Q: What does DFT-r2SCAN give for GaInSc₄C₂ [R3̄m]?
A: The cell volume V (hexagonal axes) is 427.9 Å³ and the number of formula units Z is 3.

Q: What does DFT (LDA) give for CdTe?
A: The cell volume V is 260.4 Å³, the number of atoms in the cell is 8 and the volume per atom is 32.55 Å³.

Task: estimate the r2SCAN+rVV10 result for GaZnPdRh [F4̄3m].
Answer: cell volume V (Z = 4) 216.8 Å³

Q: What does rev-vdW-DF2 give for PbInTe [R3̄m]?
A: The cell volume V (hexagonal axes) is 689.8 Å³, the number of atoms in the cell is 18 and the volume per atom is 38.32 Å³.

Task: estimate the DFT-r2SCAN result for ordered ZnS₀.₅Se₀.₅ [I4̄2d].
Answer: cell volume V (16 atoms) 337.4 Å³

Task: estimate the DFT-PBEsol result for ZnO [I4/m].
Answer: cell volume V 223.8 Å³ and number of formula units Z 8

Task: estimate the DFT-r2SCAN result for Mn₅Nb₄Zr [P4/mmm].
Answer: cell volume V (10 atoms) 145.4 Å³ and volume per atom 14.54 Å³

Q: What does DFT (LDA) give for SbAsO4 [I41/a]?
A: The cell volume V (Z = 4) is 287.1 Å³.

Task: estimate the MACE-MPA-0 (machine-learned potential) result for InGa2N2Sb [Cm].
Answer: cell volume V (24 atoms) 483.4 Å³ and volume per atom 20.14 Å³

Q: What does MACE-MPA-0 (machine-learned potential) give for HfRu₂CaO₆ [R32]?
A: The cell volume V (hexagonal axes) is 335.2 Å³ and the number of formula units Z is 3.

Q: What does r2SCAN+rVV10 give for Hf₃Sr₄O₁₀ [I4/mmm]?
A: The cell volume V is 488.2 Å³ and the number of atoms in the cell is 34.

Q: What does DFT-r2SCAN give for Zr₃Sr₄O₁₀ [I4/mmm]?
A: The cell volume V is 501.5 Å³, the number of formula units Z is 2 and the volume per atom is 14.75 Å³.

Q: What does DFT-r2SCAN give for Cr₇Ge [C2/m]?
A: The cell volume V (16 atoms) is 214.9 Å³.

Q: What does PET-OMat-S (machine-learned potential) give for NbTa2C3 [P-3m1]?
A: The cell volume V (6 atoms) is 67.79 Å³.

Q: What does DFT-PBEsol give for B1 YN?
A: The cell volume V is 114.4 Å³ and the number of formula units Z is 4.

Q: What does r2SCAN-L give for Mn₃Si [Pm3̄n] (remark: doubtful)?
A: The cell volume V is 87.21 Å³ and the number of formula units Z is 2.

Task: estimate the r2SCAN+D3(BJ)-ATM result for SrCl₂ [Pnnm].
Answer: cell volume V 192.4 Å³ and number of atoms in the cell 6

Q: What does DFT-PBEsol give for CuAu [I4₁/amd]?
A: The cell volume V (Z = 4) is 114.6 Å³.

Task: estimate the DFT-r2SCAN result for HfTaGe [P4/nmm].
Answer: cell volume V 109.3 Å³, number of formula units Z 2 and volume per atom 18.21 Å³

Task: estimate the PET-OMAD-S (machine-learned potential) result for Ga₂InSb₃ [Imm2].
Answer: cell volume V 365.3 Å³ and number of atoms in the cell 12

Q: What does DFT-PBEsol give for Ir₃Ca₅S₁₂ [P6̄2m]?
A: The cell volume V (Z = 1) is 389.7 Å³.

Q: What does DFT-r2SCAN give for AlAgTe₂ [Amm2]?
A: The cell volume V is 997.0 Å³, the number of atoms in the cell is 32 and the volume per atom is 31.16 Å³.

Q: What does DFT-HSE06 give for CaGeO3 [R-3]?
A: The cell volume V (hexagonal axes) is 346.8 Å³, the number of atoms in the cell is 30 and the volume per atom is 11.56 Å³.

Q: What does optB86b-vdW give for ordered Sc₀.₅Al₀.₅N [P4̄m2]?
A: The cell volume V is 49.74 Å³ and the number of atoms in the cell is 4.

Task: estimate the DFT-PBEsol result for SrCuCrAs2 [I-4m2].
Answer: cell volume V (Z = 2) 194.4 Å³ and volume per atom 19.44 Å³

Task: estimate the rev-vdW-DF2 result for SnNiBr₆ [R3].
Answer: cell volume V (hexagonal axes, Z = 3) 678.4 Å³

Task: estimate the r2SCAN+U result for AlMnCoO₄ [P4₁22].
Answer: cell volume V (Z = 4) 283.6 Å³

Task: estimate the r2SCAN+rVV10 result for perovskite HfCaO₃.
Answer: cell volume V (20 atoms) 251.8 Å³

Q: What does PET-OMat-S (machine-learned potential) give for AgCu₂Sb [P4/mmm]?
A: The cell volume V (4 atoms) is 65.98 Å³ and the volume per atom is 16.49 Å³.

Q: What does DFT-r2SCAN give for ScAsSb [P4/nmm]?
A: The cell volume V (6 atoms) is 136.8 Å³.

Task: estimate the DFT-r2SCAN result for ordered Na₁.₅Li₀.₅CrS₃ [C2/m].
Answer: cell volume V (24 atoms) 433.2 Å³

Q: What does DFT-PBEsol give for BiAlPt₂Zr₂ [I4̄2d]?
A: The cell volume V (Z = 4) is 505.0 Å³.